Calculated properties

With r²SCAN+rVV10, we obtain for MoNb2Te4 (P61) a unit-cell volume of 1071 Å³, a number of formula units Z of 6 and a volume per atom of 25.51 Å³.
With MACE-MPA-0 (machine-learned potential), we obtain for Tl3KCs2I6 (Cm) a unit-cell volume of 1213 Å³ and a number of atoms in the cell of 24.
Calculations on Al3InN4 (Cm) with PET-OMAD-S (machine-learned potential) yield a unit-cell volume of 186.4 Å³ and a number of formula units Z of 2.
With PET-MAD-S 1.6 (machine-learned potential), we obtain for SnZnSeTe (P3m1) a unit-cell volume (Z = 1) of 132.5 Å³ and a volume per atom of 33.11 Å³.
With PET-MAD-S 1.6 (machine-learned potential), we obtain for V2Al3 (Cmcm) a unit-cell volume (Z = 4) of 289.0 Å³ and a volume per atom of 14.45 Å³.
Calculations on Ba2SeH2 (Fmmm) with GGA-PBEsol yield a unit-cell volume of 463.3 Å³ and a number of formula units Z of 4.
Calculations on SnS2 (Pnnm) with r²SCAN yield a unit-cell volume (Z = 2) of 157.6 Å³ and a volume per atom of 26.27 Å³.
With GGA-PBEsol, we obtain for In3Ni2 (P-3m1) a unit-cell volume of 86.67 Å³ and a number of formula units Z of 1.
With r²SCAN, we obtain for B6NP5 (Pmm2) a unit-cell volume of 127.8 Å³ and a number of atoms in the cell of 12.
With GGA-PBEsol, we obtain for TlCaSr (Pnma) a unit-cell volume of 415.2 Å³ and a number of formula units Z of 4.
Calculations on Sn2Au3AgS4Te2 (P1) with PET-OMAD-S+D3(BJ) (machine-learned potential) yield a unit-cell volume (Z = 1) of 293.5 Å³ and a volume per atom of 24.46 Å³.
With GGA-PBEsol, we obtain for Li2CaSiS4 (I-42m) a unit-cell volume of 300.3 Å³, a number of atoms in the cell of 16 and a volume per atom of 18.77 Å³.
With PET-MAD-S 1.6 (machine-learned potential), we obtain for NiCo2Si6 (Immm) a unit-cell volume (Z = 2) of 226.2 Å³.
Calculations on AuTe2Cl (Cmcm) with r²SCAN+rVV10 yield a unit-cell volume of 426.9 Å³ and a number of atoms in the cell of 16.
Calculations on Na2Ge3O7 (Cmc21) with r²SCAN+rVV10 yield a unit-cell volume (48 atoms) of 714.2 Å³ and a volume per atom of 14.88 Å³.
Calculations on K3As2Br9 (P63/m) with r²SCAN+rVV10 yield a unit-cell volume (Z = 2) of 876.4 Å³.
With r²SCAN+rVV10, we obtain for TiZn2O4 (I-42d) a unit-cell volume of 348.0 Å³ and a number of atoms in the cell of 28.
With r²SCAN, we obtain for CaFe2O4-type Dy2BaO4 a unit-cell volume (Z = 4) of 435.1 Å³ and a volume per atom of 15.54 Å³.
With PBE+D3(BJ), we obtain for ordered Sb2Se1.5Te1.5 (Pm) a unit-cell volume (20 atoms) of 589.7 Å³.
Calculations on FeTeO4F (C2/c) with SevenNet-0 (machine-learned potential) (remark: not the ground state) yield a unit-cell volume of 416.3 Å³ and a number of atoms in the cell of 28.
Calculations on GaAuY (P63/mmc) with GGA-PBEsol yield a unit-cell volume of 121.0 Å³ and a number of atoms in the cell of 6.
Calculations on Na3CuF5 (C2/c) with r²SCAN yield a unit-cell volume (36 atoms) of 454.0 Å³.
With PET-MAD-S 1.6 (machine-learned potential), we obtain for SiTi (I-4m2) a unit-cell volume (Z = 2) of 63.07 Å³ and a volume per atom of 15.77 Å³.
With r²SCAN+rVV10, we obtain for C6H12O2N2 (P-1) a unit-cell volume (22 atoms) of 165.4 Å³.